With r²SCAN, we obtain for Hf2NiP2 (P6_3/mmc) a cell volume V of 155.4 Å³ and a number of atoms in the cell of 10.
Calculations on hexagonal Na3Sb (P6_3/mmc) with revPBE yield a cell volume V of 249.9 Å³ and a number of formula units Z of 2.
With r²SCAN, we obtain for CeCuTeS (P21/c) a cell volume V of 371.5 Å³ and a number of atoms in the cell of 16.
With r²SCAN, we obtain for NaZnSnSb (P2_1) a cell volume V of 640.8 Å³, a number of atoms in the cell of 24 and a volume per atom of 26.70 Å³.
With MACE-MPA-0 (machine-learned potential), we obtain for Mg2Sc6N (Fm-3m) a cell volume V (Z = 4) of 773.1 Å³.
Calculations on ScPd2Pb (Fm-3m) with GGA-PBE yield a cell volume V (16 atoms) of 300.5 Å³ and a volume per atom of 18.78 Å³.
With LDA, we obtain for CdAt2 (P42/nmc) a cell volume V (6 atoms) of 249.3 Å³.
With LDA, we obtain for ScIn2GaO6 (R3) a cell volume V (hexagonal axes, Z = 3) of 341.1 Å³.
Calculations on Fe2TiCl6 (C2/m) with r2SCAN+U+rVV10 yield a cell volume V of 395.6 Å³ and a number of formula units Z of 2.
With GGA-PBE, we obtain for ZnCNi3 (Pm-3m) a cell volume V of 53.65 Å³ and a number of atoms in the cell of 5.
With r²SCAN, we obtain for LuPb2AsO6 (P4/mmm) a cell volume V of 135.2 Å³ and a number of formula units Z of 1.
With GAM, we obtain for LaHS2 (P21/m) a cell volume V of 185.2 Å³, a number of atoms in the cell of 8 and a volume per atom of 23.15 Å³.